Calculated properties

r2SCAN meta-GGA gives hexagonal ScNi4B [P6/mmm, #191] an elastic constant (C11) of 294 GPa, an elastic constant (C12) of 117 GPa, an elastic constant (C13) of 134 GPa, an elastic constant (C33) of 347 GPa and an elastic constant (C44) of 77.9 GPa.
r2SCAN meta-GGA gives tetragonal La2HfRh3As4 [P-4m2, #115] a unscreened plasma energy of free electrons of 2.67 eV, a least unscreened plasma energy over polarisations of 0.81 eV, a lowest plasmon of 16.47 eV, a sunlight absorbed by an opaque piece of 51 %, a daylight through a 10 nm film of 30 % and a width of hyperbolic range of 0.00 eV.
r2SCAN meta-GGA gives monoclinic Zn3TeS2 [Cc, #9] a volume of 22.3 Å³/atom.
r²SCAN+rVV10 predicts that monoclinic Ca4PI5 [C2/m, #12] has a mean Bader charge (Ca) of 1.49 e, a mean Bader charge (P) of -2.06 e and a mean Bader charge (I) of -0.78 e.
r²SCAN+rVV10 predicts that tetragonal AgIn3As2S2 [P-4m2, #115] (T = 300 K) has a lattice thermal conductivity within one 100 nm grain (a) of 1.9 W/(m K), a lattice thermal conductivity within one 100 nm grain (b) of 1.9 W/(m K) and a lattice thermal conductivity within one 100 nm grain (c) of 0.40 W/(m K).
r2SCAN meta-GGA gives Y3Rh2Ga3 [Cmcm] a volume of 20.4 Å³/atom.
DD-r²SCANH gives monoclinic ordered Al0.25Ga0.75Se [C2, #5] a computed band gap of 1.97 eV.
r²SCAN+rVV10 with HSE06 band edges predicts that titanium dioxide (101) (P42/mnm) with a monoclinic lanthanum disilicate (001) overlayer has a valence offset (film less substrate) of -0.83 eV and a conduction offset (film less substrate) of 2.75 eV.